Formula & Space group & Method & Result \\
\hline
AgIn2Po3At & Cm & r2SCAN+rVV10 & field gradient Vzz (Ag) -4.50 ×10²¹ V/m²; field gradient's asymmetry (Ag) 0.28; field gradient Vzz (At) 104 ×10²¹ V/m²; field gradient's asymmetry (At) 0.67 \\
FeNa$_2$F$_6$ & I4/mmm & r2SCAN+U & field gradient Vzz (Na) -0.058 ×10²¹ V/m²; field gradient's asymmetry (Na) 0.00; quadrupole coupling size (Na) 0.147 MHz; highest NQR line (Na) 0.073 MHz; field gradient Vzz (Fe) 7.20 ×10²¹ V/m²; field gradient's asymmetry (Fe) 0.00 \\
CsAgSnBr4 & P21/m & r2SCAN+rVV10 & field gradient Vzz (Cs) -2.15 ×10²¹ V/m²; field gradient's asymmetry (Cs) 0.51; quadrupole coupling size (Cs) 0.178 MHz; highest NQR line (Cs) 0.037 MHz; field gradient Vzz (Ag) -10.7 ×10²¹ V/m²; field gradient's asymmetry (Ag) 0.02 \\
NaY2PaS6 & R3 & r2SCAN+rVV10 & field gradient Vzz (Na) 0.35 ×10²¹ V/m²; field gradient's asymmetry (Na) 0.00; quadrupole coupling size (Na) 0.885 MHz; highest NQR line (Na) 0.442 MHz; field gradient Vzz (Pa) -1.04 ×10²¹ V/m²; field gradient's asymmetry (Pa) 0.00 \\
CrNdOS$_2$ & C2/m & DFT-r2SCAN & field gradient Vzz (O) 3.61 ×10²¹ V/m²; field gradient's asymmetry (O) 0.15; quadrupole coupling size (O) 2.23 MHz; highest NQR line (O) 0.667 MHz \\
LiAuI4 & P21/c & r2SCAN+rVV10 & field gradient Vzz (Li) -0.036 ×10²¹ V/m²; field gradient's asymmetry (Li) 0.94; quadrupole coupling size (Li) 0.035 MHz \\
Al$_2$MnCuBa$_2$F$_{14}$ & C2/c & r2SCAN+U & field gradient Vzz (Al) -0.94 ×10²¹ V/m²; field gradient's asymmetry (Al) 0.65; quadrupole coupling size (Al) 3.33 MHz; highest NQR line (Al) 0.933 MHz \\
InZr$_6$C & R$\bar{3}$ & DFT-r2SCAN & field gradient Vzz (Zr) -8.89 ×10²¹ V/m²; field gradient's asymmetry (Zr) 0.25; quadrupole coupling size (Zr) 37.8 MHz; highest NQR line (Zr) 11.2 MHz; field gradient Vzz (In) 1.81 ×10²¹ V/m²; field gradient's asymmetry (In) 0.00 \\
GaNi$_3$Sc$_3$ & Cmcm & DFT-r2SCAN & field gradient Vzz (Ga) 11.3 ×10²¹ V/m²; field gradient's asymmetry (Ga) 0.49; quadrupole coupling size (Ga) 46.6 MHz; highest NQR line (Ga) 24.2 MHz \\
GaRhNb$_2$ & Pmmm & DFT-r2SCAN & field gradient Vzz (Nb) -3.26 ×10²¹ V/m²; field gradient's asymmetry (Nb) 0.16; quadrupole coupling size (Nb) 25.2 MHz; highest NQR line (Nb) 4.19 MHz; field gradient Vzz (Rh) -3.38 ×10²¹ V/m²; field gradient's asymmetry (Rh) 0.64 \\
Ba2Y3S6 & C2/m & r2SCAN+rVV10 & field gradient Vzz (Ba) -9.94 ×10²¹ V/m²; field gradient's asymmetry (Ba) 0.01; quadrupole coupling size (Ba) 56.7 MHz; highest NQR line (Ba) 28.3 MHz \\
ordered Na$_{0.5}$Li$_{1.5}$Si$_3$ & Pnma & DFT-r2SCAN & field gradient Vzz (Na) 0.64 ×10²¹ V/m²; field gradient's asymmetry (Na) 0.15; quadrupole coupling size (Na) 1.62 MHz; highest NQR line (Na) 0.811 MHz \\
TiGaCuTe$_3$ & P2$_1$/m & r2SCAN+rVV10 & field gradient Vzz (Cu) 1.25 ×10²¹ V/m²; field gradient's asymmetry (Cu) 0.57; quadrupole coupling size (Cu) 6.64 MHz; highest NQR line (Cu) 3.50 MHz; field gradient Vzz (Ga) 3.54 ×10²¹ V/m²; field gradient's asymmetry (Ga) 0.73 \\
Ba7AgBi2O2 & I4/mmm & r2SCAN+rVV10 & field gradient Vzz (Ag) 3.27 ×10²¹ V/m²; field gradient's asymmetry (Ag) 0.04; field gradient Vzz (Bi) -11.4 ×10²¹ V/m²; field gradient's asymmetry (Bi) 0.09; quadrupole coupling size (Bi) 116 MHz; highest NQR line (Bi) 19.4 MHz \\
Pd$_5$Ni$_2$Mo & Pbam & DFT-r2SCAN & field gradient Vzz (Mo) 3.63 ×10²¹ V/m²; field gradient's asymmetry (Mo) 0.08; quadrupole coupling size (Mo) 1.93 MHz; highest NQR line (Mo) 0.578 MHz; field gradient Vzz (Ni) -3.76 ×10²¹ V/m²; field gradient's asymmetry (Ni) 0.18 \\
NpRb$_2$CsBr$_6$ & P2$_1$/c & r2SCAN+U & field gradient Vzz (Cs) -3.94 ×10²¹ V/m²; field gradient's asymmetry (Cs) 0.74; quadrupole coupling size (Cs) 0.326 MHz; highest NQR line (Cs) 0.066 MHz; field gradient Vzz (Rb) 2.56 ×10²¹ V/m²; field gradient's asymmetry (Rb) 0.58 \\
CsAg2InCl6 & R3 & r2SCAN+rVV10 & field gradient Vzz (Cs) 8.28 ×10²¹ V/m²; field gradient's asymmetry (Cs) 0.00; quadrupole coupling size (Cs) 0.686 MHz; highest NQR line (Cs) 0.147 MHz; field gradient Vzz (In) -1.45 ×10²¹ V/m²; field gradient's asymmetry (In) 0.00 \\
Ag$_3$Pd$_2$Ca & P6/mmm & DFT-r2SCAN & field gradient Vzz (Ca) 3.48 ×10²¹ V/m²; field gradient's asymmetry (Ca) 0.00; quadrupole coupling size (Ca) 3.44 MHz; highest NQR line (Ca) 0.737 MHz; field gradient Vzz (Pd) -3.88 ×10²¹ V/m²; field gradient's asymmetry (Pd) 0.00 \\
La2NiAu3Al4 & P-4m2 & DFT-r2SCAN & field gradient Vzz (La) 6.04 ×10²¹ V/m²; field gradient's asymmetry (La) 0.01; quadrupole coupling size (La) 30.1 MHz; highest NQR line (La) 6.45 MHz; field gradient Vzz (Ni) -0.49 ×10²¹ V/m²; field gradient's asymmetry (Ni) 0.00 \\
WSc & P4/nmm & DFT-r2SCAN & field gradient Vzz (Sc) 0.49 ×10²¹ V/m²; field gradient's asymmetry (Sc) 0.00; quadrupole coupling size (Sc) 2.62 MHz; highest NQR line (Sc) 0.562 MHz; field gradient Vzz (W) 19.6 ×10²¹ V/m²; field gradient's asymmetry (W) 0.00 \\
Ho$_2$LaRb$_3$Se$_6$ & C2/m & r2SCAN+rVV10 & field gradient Vzz (La) 5.21 ×10²¹ V/m²; field gradient's asymmetry (La) 0.04; quadrupole coupling size (La) 25.9 MHz; highest NQR line (La) 5.56 MHz \\
AmMnS$_3$ & Pnma & DFT-r2SCAN & field gradient Vzz (Mn) 1.55 ×10²¹ V/m²; field gradient's asymmetry (Mn) 0.59; quadrupole coupling size (Mn) 12.3 MHz; highest NQR line (Mn) 3.50 MHz \\
AcLi$_2$KAs$_2$ & P$\bar{3}$m1 & r2SCAN+rVV10 & field gradient Vzz (K) -1.48 ×10²¹ V/m²; field gradient's asymmetry (K) 0.00; quadrupole coupling size (K) 2.16 MHz; highest NQR line (K) 1.08 MHz; field gradient Vzz (Li) 0.31 ×10²¹ V/m²; field gradient's asymmetry (Li) 0.00 \\
MoSnCrO$_6$ & P4$_2$nm & r2SCAN+U & field gradient Vzz (Cr) -2.24 ×10²¹ V/m²; field gradient's asymmetry (Cr) 0.92; quadrupole coupling size (Cr) 8.11 MHz; highest NQR line (Cr) 4.59 MHz; field gradient Vzz (Sn) 6.59 ×10²¹ V/m²; field gradient's asymmetry (Sn) 0.07 \\